First-principles data

TeS2 (R-3m), -1% biaxial strain in the (0001) plane by vdW-DF3-opt2 -> strain energy 1.682 meV atom⁻¹, avg. in-plane stress (+ = tension) -1.095 GPa